Computed values

| Formula | Space group | Method | Result |
|---|---|---|---|
| EuCoN₃ | C2/m | r2SCAN meta-GGA | unit cell volume (20 atoms) 303.4 Å³; volume per atom 15.17 Å³ |
| Nb₂OsB₂ | P4/mnc | r2SCAN meta-GGA | unit cell volume 238.8 Å³; number of formula units Z 4 |